Calculated properties

## Nb4Mo5 in I4/mmm, tetragonal
PET-MAD-S 1.6 (machine-learned potential) results
unit cell volume: 301.7 Å³
number of atoms in the cell: 18

## InTlSe2 in I4/mcm
PET-OMAD-S (machine-learned potential) results
unit cell volume (16 atoms): 416.2 Å³